DFT results

With r²SCAN, we obtain for Gd2WO6 (P212121) a unit cell volume of 484.2 Å³, a number of atoms in the cell of 36 and a volume per atom of 13.45 Å³.